{"formula": "C6H6Br2Cl2CuN4", "sg": "P21/c", "xc": "r2SCAN+rVV10", "energy above hull [meV/atom]": 289, "cohesive energy [eV/atom]": 4.34, "density [g/cm³]": 2.60}
{"formula": "half-Heusler LiCdSb", "xc": "r2SCAN+rVV10", "energy above hull [meV/atom]": 0.0, "cohesive energy [eV/atom]": 2.37, "density [g/cm³]": 5.45, "formation energy with spin-orbit coupling [eV/atom]": -0.453}
{"formula": "Ba2 O2 Sb2 Se3", "sg": "C2/m, no. 12", "xc": "r2SCAN+rVV10", "energy above hull [meV/atom]": 0.0, "cohesive energy [eV/atom]": 4.36, "density [g/cm³]": 5.66, "formation energy with spin-orbit coupling [eV/atom]": -1.705}
{"formula": "Co1 Cr1 F6 Tl1", "sg": "Cm, no. 8", "xc": "r2SCAN+U", "energy above hull [meV/atom]": 6, "density [g/cm³]": 5.13, "formation energy with spin-orbit coupling [eV/atom]": -2.577}
{"formula": "Ba1 Mn1 Np1 O5", "sg": "C2/c, no. 15", "xc": "r2SCAN+U", "energy above hull [meV/atom]": 85, "density [g/cm³]": 6.33}
{"formula": "potassium hexafluoroplumbate (K₂PbF₆)", "sg": "P-3m1, no. 164", "xc": "r2SCAN meta-GGA", "energy above hull [meV/atom]": 0.0, "cohesive energy [eV/atom]": 3.71, "density [g/cm³]": 4.63, "formation energy with spin-orbit coupling [eV/atom]": -2.589}
{"formula": "Ag2 O2 Pd1", "sg": "Immm, no. 71", "xc": "r2SCAN meta-GGA", "energy above hull [meV/atom]": 33, "cohesive energy [eV/atom]": 3.42, "density [g/cm³]": 8.63}
{"formula": "Mg1 O9 Ru2 Sr3", "sg": "P-3m1, no. 164", "xc": "r2SCAN meta-GGA", "energy above hull [meV/atom]": 0.0, "cohesive energy [eV/atom]": 5.36, "density [g/cm³]": 5.76}
{"formula": "La5 Li1 N10 O1 Si4", "sg": "P1, no. 1", "xc": "r2SCAN meta-GGA", "energy above hull [meV/atom]": 0.0, "cohesive energy [eV/atom]": 6.02, "density [g/cm³]": 5.60}
{"formula": "titanium dioxide (TiO₂)", "sg": "Pnma, no. 62", "xc": "r2SCAN meta-GGA", "energy above hull [meV/atom]": 67, "cohesive energy [eV/atom]": 6.71, "density [g/cm³]": 2.69, "lab value": "TiO2 (rutile, P42/mnm): cohesive energy = 6.5805 eV per atom (0 K), density = 4.2 g/cm³ (specific gravity)"}
{"formula": "O3 V1 Zn1", "sg": "P-1, no. 2", "xc": "r2SCAN+U", "energy above hull [meV/atom]": 16, "density [g/cm³]": 5.26}
{"formula": "lanthanum cobaltite (LaCoO₃)", "sg": "P-1, no. 2", "xc": "r2SCAN+U", "energy above hull [meV/atom]": 0.0}
{"formula": "LiFe2F6", "sg": "P42nm", "xc": "r2SCAN+U", "energy above hull [meV/atom]": 0.0, "density [g/cm³]": 3.82}
{"formula": "As1 F6 I1 Se6", "sg": "P2/c, no. 13", "xc": "r2SCAN+rVV10", "energy above hull [meV/atom]": 0.0, "cohesive energy [eV/atom]": 3.06, "density [g/cm³]": 4.26, "formation energy with spin-orbit coupling [eV/atom]": -1.205}
{"formula": "KBiF6", "sg": "P42/mcm", "xc": "r2SCAN meta-GGA", "energy above hull [meV/atom]": 5, "cohesive energy [eV/atom]": 3.43, "density [g/cm³]": 4.28, "formation energy with spin-orbit coupling [eV/atom]": -2.316}
{"formula": "Ba1 Ca1 O6 Sr1 W1", "sg": "Cm, no. 8", "xc": "r2SCAN meta-GGA", "energy above hull [meV/atom]": 14, "cohesive energy [eV/atom]": 6.14, "density [g/cm³]": 6.29, "formation energy with spin-orbit coupling [eV/atom]": -3.047}
{"formula": "Na2W4O13", "sg": "P-1", "xc": "r2SCAN meta-GGA", "energy above hull [meV/atom]": 0.0, "cohesive energy [eV/atom]": 6.07, "density [g/cm³]": 6.27, "formation energy with spin-orbit coupling [eV/atom]": -2.321, "lab value": "formation enthalpy = -4311 kJ/mol"}
{"formula": "Nb2 O23 Rb4 Si8", "sg": "P-1, no. 2", "xc": "r2SCAN meta-GGA", "energy above hull [meV/atom]": 0.0, "cohesive energy [eV/atom]": 6.12, "density [g/cm³]": 3.40}
{"formula": "CdBeTe2", "sg": "Pna21", "xc": "r2SCAN+rVV10", "energy above hull [meV/atom]": 18, "cohesive energy [eV/atom]": 3.03, "density [g/cm³]": 5.63, "formation energy with spin-orbit coupling [eV/atom]": -0.462}
{"formula": "N8 Na4 Nb1 Pa3", "sg": "R-3m, no. 166", "xc": "r2SCAN meta-GGA", "energy above hull [meV/atom]": 41, "cohesive energy [eV/atom]": 5.55, "density [g/cm³]": 7.03, "formation energy with spin-orbit coupling [eV/atom]": -1.304}
{"formula": "Cd2 Cs3 F9 Sn1", "sg": "P-3m1, no. 164", "xc": "r2SCAN meta-GGA", "energy above hull [meV/atom]": 44, "cohesive energy [eV/atom]": 3.70, "density [g/cm³]": 5.33, "formation energy with spin-orbit coupling [eV/atom]": -2.677}
{"formula": "La5AlGe2", "sg": "I4/mcm", "xc": "r2SCAN meta-GGA", "energy above hull [meV/atom]": 48, "cohesive energy [eV/atom]": 4.52, "density [g/cm³]": 5.99}
{"formula": "Fe4 Mg3 O24 V6", "sg": "P-1, no. 2", "xc": "r2SCAN+U", "energy above hull [meV/atom]": 2, "density [g/cm³]": 3.55}
{"formula": "Fe1 Mg30 O32 Zn1", "sg": "P4/mmm, no. 123", "xc": "r2SCAN+U", "energy above hull [meV/atom]": 5, "density [g/cm³]": 3.79}
{"formula": "Cs2 F6 Na1 V1", "sg": "C2/m, no. 12", "xc": "r2SCAN+U", "energy above hull [meV/atom]": 0.0, "density [g/cm³]": 4.38}
{"formula": "Au1 Li3 S2", "sg": "Ibam, no. 72", "xc": "r2SCAN meta-GGA", "energy above hull [meV/atom]": 0.0, "cohesive energy [eV/atom]": 3.52, "density [g/cm³]": 4.56, "formation energy with spin-orbit coupling [eV/atom]": -1.169}
{"formula": "CuInPuS3", "sg": "Cmcm", "xc": "r2SCAN meta-GGA", "energy above hull [meV/atom]": 118, "cohesive energy [eV/atom]": 4.18, "density [g/cm³]": 6.12, "formation energy with spin-orbit coupling [eV/atom]": -1.111}
{"formula": "C₄HN₇O₃", "sg": "P2₁/c, no. 14", "xc": "r2SCAN+rVV10", "energy above hull [meV/atom]": 774, "cohesive energy [eV/atom]": 4.73, "density [g/cm³]": 1.80}
{"formula": "Br5 Fr2 Tl3", "sg": "C2/m, no. 12", "xc": "r2SCAN+rVV10", "energy above hull [meV/atom]": 55, "density [g/cm³]": 5.85, "formation energy with spin-orbit coupling [eV/atom]": -1.265}
{"formula": "Cr3 Na3 Se8 Sn1", "sg": "R-3m, no. 166", "xc": "r2SCAN meta-GGA", "energy above hull [meV/atom]": 2, "cohesive energy [eV/atom]": 3.46, "density [g/cm³]": 4.80, "formation energy with spin-orbit coupling [eV/atom]": -0.975}
{"formula": "CsTlCo2Cl8", "sg": "P-1", "xc": "r2SCAN+U+rVV10", "energy above hull [meV/atom]": 169, "density [g/cm³]": 3.46, "formation energy with spin-orbit coupling [eV/atom]": -1.053}
{"formula": "Br1 C2 Sc3", "sg": "P6₃/mmc, no. 194", "xc": "r2SCAN meta-GGA", "energy above hull [meV/atom]": 0.0, "cohesive energy [eV/atom]": 5.84, "density [g/cm³]": 4.20}